First-principles data

hybrid DFT (HSE06) predicts that NdPd₂Sn₂ (I4/mmm) (remark: doubtful: the cell isn't fully relaxed) has a net spin moment of 0.77 μB per atom.
DFT (r2SCAN) predicts that Mn₄As₃ (C2/m) has a number of electrons in occupied 3d states per Mn atom of 5.5, a mean energy of the filled manganese 3d states measured from the Fermi level of -3.39 eV, a number of electrons in occupied 4s states per As atom of 1.7, a mean energy of the filled arsenic 4s states measured from the Fermi level of -11.56 eV, a number of electrons in occupied 4p states per As atom of 4.2 and a mean energy of the filled arsenic 4p states measured from the Fermi level of -3.63 eV.